First-principles data

According to r2SCAN, In2Ca5P6 [Pbam] (at 300 K) has a wavenumber below which modes carry 50% of the heat in a polycrystal with 100 nm grains of 65 1/cm and a wavenumber below which modes carry 90% of the heat in a polycrystal with 100 nm grains of 167 1/cm.